Computed values

InTi2N (space group R-3m)
functional: DFT (PBEsol)
unit cell volume (hexagonal axes): 169.2 Å³
number of atoms in the cell: 12

AlPtMo3Ti3 (space group R3)
functional: DFT (PBEsol)
conventional cell volume (hexagonal axes, 24 atoms): 366.1 Å³

Sc5Cu4Ag (space group P4/mmm)
functional: r2SCAN meta-GGA
unit-cell volume: 175.3 Å³
number of formula units Z: 1
volume per atom: 17.53 Å³

FeV (space group Pm-3m)
functional: r2SCAN meta-GGA
volume of the unit cell (2 atoms): 25.28 Å³
volume per atom: 12.64 Å³

HgCdSSe (space group R3m)
functional: MACE-MPA-0+D3(BJ) (machine-learned potential)
cell volume (hexagonal axes): 329.4 Å³
number of formula units Z: 3

GePb3 (space group P-4m2)
functional: PET-OMAD-S (machine-learned potential)
cell volume V (Z = 1): 145.6 Å³

NaMgRbTe2 (space group I-4m2)
functional: TM
unit-cell volume: 336.4 Å³
number of atoms in the cell: 10

Sn3HfTe8 (space group P-3m1)
functional: PBE+D3(BJ)
conventional cell volume: 361.5 Å³
number of atoms in the cell: 12

Li2AgAlN2 (space group Pmn21)
functional: revPBE
unit cell volume: 134.4 Å³
number of formula units Z: 2

In2Ni15La2 (space group R-3m)
functional: r2SCAN meta-GGA
unit-cell volume (hexagonal axes): 780.9 Å³
number of atoms in the cell: 57

LiS (space group I4/mmm)
functional: r2SCAN meta-GGA
conventional cell volume: 165.0 Å³
number of atoms in the cell: 8
volume per atom: 20.62 Å³

FeSe2 (space group P63/mmc)
functional: DFT-LDA
unit cell volume (Z = 2): 107.3 Å³

SnSiAs2 (space group P3m1)
functional: LAK
volume of the conventional unit cell: 110.0 Å³
number of formula units Z: 1

Al5ZnRu3 (space group Fdd2)
functional: r2SCAN meta-GGA
unit cell volume: 987.1 Å³
number of formula units Z: 8

In3Ru (space group P42/mnm)
functional: r2SCAN meta-GGA
unit cell volume: 360.3 Å³
number of formula units Z: 4

CrK4Br6 (space group C2/c)
functional: r2SCAN+U+rVV10
unit cell volume (44 atoms): 1390 Å³
volume per atom: 31.60 Å³

RhSrGeSi2 (space group I4mm)
functional: SCAN+rVV10
cell volume V (10 atoms): 183.6 Å³
volume per atom: 18.36 Å³

Ga4BP5 (space group R3m)
functional: HSE06 hybrid DFT
unit cell volume (hexagonal axes, Z = 3): 558.5 Å³

RuLaSi3 (space group I4mm)
functional: r2SCAN meta-GGA
cell volume V (10 atoms): 181.2 Å³
volume per atom: 18.12 Å³

Al4TeSe2S (space group P3m1)
functional: SevenNet-l3i5+D3(BJ) (machine-learned potential)
unit cell volume: 207.6 Å³
number of formula units Z: 1

Ti5Si3 (space group I4/mcm)
functional: r2SCAN meta-GGA
volume of the conventional unit cell (Z = 4): 484.8 Å³

Y3Au2Al (space group P4/mmm)
functional: r2SCAN meta-GGA
volume of the unit cell (6 atoms): 139.4 Å³

Cd (space group Fm-3m)
functional: revPBE+D3(BJ)
unit cell volume (4 atoms): 84.65 Å³
volume per atom: 21.16 Å³

Zr2Si (space group I4/mmm)
functional: SevenNet-l3i5 (machine-learned potential)
volume of the conventional unit cell (12 atoms): 239.6 Å³